Task: estimate the r²SCAN result for Zn on La's site in amorphous La2O3 (mean over sites, Fermi level at the valence band's top, against hcp Zn and double hcp La) (remark: the same calculation in HSE06 failed its lab check; a learned potential made the glass).
Answer: ΔEf (charge state 0) 6.96 eV and ΔEf (charge state -1) 7.12 eV

Q: What does HSE give for a F interstitial (F_{i}) in amorphous silicon-nitrogen-oxygen (40 at.% Si, 40 at.% N and 20 at.% O) (site-averaged, electron reservoir at the VBM and atomic reservoir of F2 molecules) (remark: this method failed its lab check in oxides; a learned potential made the glass)?
A: The ΔEf (charge state -1) is -1.12 eV.

Task: estimate the r²SCAN result for antisite Si on the Hf site (Si_{Hf}) in amorphous hafnium-silicon-oxygen (16.7 at.% Hf, 16.7 at.% Si and 66.7 at.% O) (average over sites, Fermi level at the valence band maximum, relative to elemental Si and hexagonal close-packed Hf) (remark: the same calculation in HSE06 failed its lab check; a learned potential made the glass).
Answer: ΔEf (charge state +1) 2.47 eV, ΔEf (charge state 0) 2.53 eV, ΔEf (charge state -1) 7.18 eV and ΔEf (charge state -2) 11.25 eV